Crystal & Method & Result \\
\hline
P63/mmc C(0001) on P-6m2 InSe(0001) & r2SCAN+rVV10 & smallest cross-interface atomic separation 3.50 angstrom; dipole-induced potential shift at the interface -0.31 eV \\
orthorhombic W$_{2}$C(010)/cubic InP(110) & r2SCAN+rVV10 & smallest cross-interface atomic separation 1.92 angstrom; dipole-induced potential shift at the interface 0.01 eV \\
orthorhombic Co$_{2}$Si(101)/tetragonal CdGeAs$_{2}$(110) & r2SCAN+rVV10 & smallest cross-interface atomic separation 2.22 angstrom; dipole-induced potential shift at the interface 0.23 eV \\
I4/mcm CuAl2(110) on I-42d SiO2(101) & r2SCAN+rVV10 & smallest cross-interface atomic separation 1.86 angstrom \\
Pm-3m CuAu3(110) on Fd-3m MgAl2O4(110) & r2SCAN+rVV10 & smallest cross-interface atomic separation 1.88 angstrom; dipole-induced potential shift at the interface 0.23 eV \\
bcc Nb(110)/cubic BaZrO$_{3}$(100) & r2SCAN+rVV10 & smallest cross-interface atomic separation 2.19 angstrom; dipole-induced potential shift at the interface 2.09 eV \\
rhombohedral LaSb$_{5}$O$_{12}$(10$\bar{1}$4)/rock-salt KI(110) & r2SCAN+rVV10 & smallest cross-interface atomic separation 2.02 angstrom \\
cubic C(110)/monoclinic BiSe$_{2}$(100) & r2SCAN+rVV10 & smallest cross-interface atomic separation 2.02 angstrom \\
fcc Ag(111)/orthorhombic Si$_{2}$CN$_{4}$(100) & r2SCAN+rVV10 & smallest cross-interface atomic separation 2.30 angstrom; dipole-induced potential shift at the interface -0.773 eV \\
hexagonal WC(10$\bar{1}$0)/cubic LaP(100) & r2SCAN+rVV10 & smallest cross-interface atomic separation 1.89 angstrom; dipole-induced potential shift at the interface 2.08 eV \\
cubic Si(111)/cubic Ge(111) & r2SCAN+rVV10 & smallest cross-interface atomic separation 2.40 angstrom \\
cubic ZrC(100)/tetragonal TaAs(001), coincidence cell 2 & r2SCAN+rVV10 & smallest cross-interface atomic separation 2.15 angstrom \\
Fm-3m Al(111) on R-3c Cr2O3(0001) & r2SCAN+rVV10 & smallest cross-interface atomic separation 1.85 angstrom; dipole-induced potential shift at the interface 0.896 eV \\
cubic YZn(110)/orthorhombic SrCO$_{3}$(001), coincidence cell 4 & r2SCAN+rVV10 & smallest cross-interface atomic separation 2.37 angstrom; dipole-induced potential shift at the interface 3.57 eV \\
I4/mcm W5Si3(100) on P2/c ZnWO4(010) & r2SCAN+rVV10 & smallest cross-interface atomic separation 2.01 angstrom; dipole-induced potential shift at the interface 0.18 eV \\
Fm-3m TaN(100) on Fm-3m AgCl(100) & r2SCAN+rVV10 & smallest cross-interface atomic separation 2.50 angstrom; dipole-induced potential shift at the interface -1.76 eV \\